Calculated properties

r2SCAN+rVV10 and r2SCAN gives gamma-Sr$_2$GeSe$_4$ a peak center of the strongest Raman line of 202 1/cm, a percent of the area under the Raman spectrum due to the strongest band of 44, a scattering efficiency of the strongest Raman line of 2400 ×10⁻⁹ per cm per sr, a total Raman scattering efficiency of 5500 ×10⁻⁹ per cm per sr and an average high-frequency dielectric constant ε$_∞$ of 5.53.

r2SCAN predicts that HgZnO$_2$ (#166) has a peak center of the strongest Raman line of 658 1/cm, a percent of the area under the Raman spectrum due to the strongest band of 86, a scattering efficiency of the strongest Raman line of 7400 ×10⁻⁹ per cm per sr, a total Raman scattering efficiency of 8500 ×10⁻⁹ per cm per sr and an average high-frequency dielectric constant ε$_∞$ of 6.13.

r2SCAN gives Nd$_3$GaO$_6$ (#36) a peak center of the strongest Raman line of 533 1/cm, a percent of the area under the Raman spectrum due to the strongest band of 11, a scattering efficiency of the strongest Raman line of 43 ×10⁻⁹ per cm per sr, a total Raman scattering efficiency of 380 ×10⁻⁹ per cm per sr and an average high-frequency dielectric constant ε$_∞$ of 4.00.